Nb2Cu in P4/mmm / DFT (PBE) / unit cell volume (Z = 1) 54.49 Å³ / volume per atom 18.16 Å³
SnSiO4 in I-4 / r2SCAN meta-GGA / unit cell volume 213.7 Å³ / number of formula units Z 2